Calculated properties

Cd4Hg2Se2TeS3 (space group C2, monoclinic) by r²SCAN → volume of the unit cell 677.4 Å³, number of atoms in the cell 24
Cs2SeBr2Cl4 (space group I4/mmm) by r2SCAN+rVV10 → volume of the unit cell (18 atoms) 558.2 Å³, volume per atom 31.01 Å³
ordered AlP0.5Sb0.5 (space group Pmc21, orthorhombic) by r²SCAN → volume of the unit cell (8 atoms) 197.1 Å³
AgInSn3 (space group C2/m, monoclinic) by PBEsol → volume of the unit cell 509.1 Å³, number of atoms in the cell 20
HfNbZn (space group Amm2, orthorhombic) by r²SCAN → volume of the unit cell 214.7 Å³, number of atoms in the cell 12
LuPb2 (space group Immm, orthorhombic) by r²SCAN → volume of the unit cell 168.5 Å³, number of atoms in the cell 6
Heusler Pd2MnIn by r²SCAN → volume of the unit cell (Z = 4) 259.2 Å³
PdCu3Al2 (space group C2/m, monoclinic) by r²SCAN → volume of the unit cell (Z = 4) 312.2 Å³, volume per atom 13.01 Å³
Sc3NiAl4Si (space group P-6, hexagonal) by r²SCAN → volume of the unit cell 152.7 Å³, number of atoms in the cell 9, volume per atom 16.97 Å³
NbCoB (space group Pnma, orthorhombic) by r²SCAN → volume of the unit cell (12 atoms) 130.2 Å³, volume per atom 10.85 Å³
YPd6Bi (space group P4/mmm, tetragonal) by r²SCAN → volume of the unit cell (Z = 1) 137.8 Å³
HfTi2MoC2N2 (space group P1, triclinic) by r²SCAN → volume of the unit cell (Z = 2) 168.1 Å³
bcc Co by PBE → volume of the unit cell (2 atoms) 22.25 Å³, volume per atom 11.13 Å³
ZrSnSi2O8 (space group Pm, monoclinic) by MACE-MPA-0 (machine-learned potential) → volume of the unit cell (12 atoms) 124.8 Å³, volume per atom 10.40 Å³
Au3Cu (space group Cmmm, orthorhombic) by HISS → volume of the unit cell 129.1 Å³, number of formula units Z 2, volume per atom 16.14 Å³
Na2InPS4 (space group I-42m) by r2SCAN+SOC → volume of the unit cell 394.9 Å³, number of atoms in the cell 16, volume per atom 24.68 Å³
AuIn2 (space group Pnma, orthorhombic) by PBEsol → volume of the unit cell (12 atoms) 262.2 Å³
CaAgAs (space group P-62m) by HSE06 → volume of the unit cell 194.4 Å³, number of formula units Z 3, volume per atom 21.60 Å³
Ba6Bi3Se2 (space group I4/mmm, tetragonal) by PBEsol → volume of the unit cell 982.5 Å³, number of formula units Z 2
Cs2RaCaI6 (space group P21/c, monoclinic) by r2SCAN+rVV10 → volume of the unit cell (20 atoms) 992.6 Å³, volume per atom 49.63 Å³
delta′-Ti2N (space group I41/amd) by PBEsol → volume of the unit cell 148.1 Å³, number of formula units Z 4, volume per atom 12.34 Å³
ZnAg (space group P-3m1, trigonal) by optPBE-vdW → volume of the unit cell (Z = 2) 66.92 Å³
Ti2AgNiAl2 (space group P-6m2, hexagonal) by SevenNet-l3i5 (machine-learned potential) → volume of the unit cell 91.87 Å³, number of atoms in the cell 6, volume per atom 15.31 Å³
YSc4GaN6 (space group P4mm, tetragonal) by MACE-MPA-0 (machine-learned potential) → volume of the unit cell 144.3 Å³, number of formula units Z 1, volume per atom 12.03 Å³